DFT results

Crystal; Symmetry; System; Theory; Frequency below which heat is carried (50%) [cm-1]; Frequency below which heat is carried (90%) [cm-1]
BiInO4; P2/c; at 600 K; r2SCAN meta-GGA; 59; 204